Crystal & Symmetry & Functional & Result \\
\hline
Ba$_{2}$P$_{2}$Se$_{6}$ & P2$_{1}$/c & r²SCAN+rVV10 & hole mass (at 5° from c) 1.0 m_e; hole mass (along b) 1.8 m_e; hole mass (at 5° from the normal to the bc plane) 3.7 m_e \\
NaCaSiO$_{4}$H & P2$_{1}$ & r²SCAN & powder d 0.27 pm/V; largest d with pump and harmonic polarised alike 0.40 pm/V; Miller ratio 0.062 pm/V \\
RbSr(CO3)F & P-6m2 & r²SCAN & rms displacement at 298 K (Rb, c) 0.114 Å; rms displacement at 298 K (Rb, perpendicular to c) 0.135 Å; rms displacement at 298 K (Sr, c) 0.089 Å; rms displacement at 298 K (Sr, perpendicular to c) 0.092 Å; rms displacement at 298 K (C, c) 0.121 Å; rms displacement at 298 K (C, perpendicular to c) 0.089 Å \\
Sc3Cu4Ge2Si2 & Immm & r²SCAN & plasma energy 3.2 eV; root mean square Fermi speed 0.59 ×10⁶ m/s; coupling weighted logarithmic mean phonon energy 21 meV; coupling weighted root mean square phonon energy 25 meV; lambda times mean square phonon energy 81 meV²; phonon energy below which half of lambda lies 23 meV \\